Calculated properties

Ca2Pt2As (space group Immm)
functional: r2SCAN
electrons per atom (filled shells, Pt 5d): 9.3
band centre from the Fermi level (filled shells, Pt 5d): -3.31 eV
electrons per atom (filled shells, As 4s): 1.8
band centre from the Fermi level (filled shells, As 4s): -11.32 eV
electrons per atom (filled shells, As 4p): 4.2
band centre from the Fermi level (filled shells, As 4p): -3.59 eV